DFT results

BaPtZnSn2 (P4/nmm) was studied in r²SCAN, where its minimum Pt–Sn interatomic distance equals 2.70 Å, its minimum Zn–Sn interatomic distance equals 2.81 Å and its minimum Ba–Sn interatomic distance equals 3.56 Å.
In2Te2Se (No. 9) was studied in r²SCAN+rVV10, where its minimum In–Se interatomic distance equals 2.54 Å and its minimum In–Te interatomic distance equals 2.82 Å.